## LaGe5 (Immm), +1.5% biaxial strain in the (100) plane
r2SCAN results
density of states within about 0.2 eV of the Fermi level: 0.408 states/eV per atom
energy relative to the unstrained cell: 4.363 meV/atom
mean in-plane stress, positive in tension: 2.148 GPa

## La₄PtNi₂Pd (Pmm2)
HSE12s results
density of states within about 0.2 eV of the Fermi level: 0.646 states/eV per atom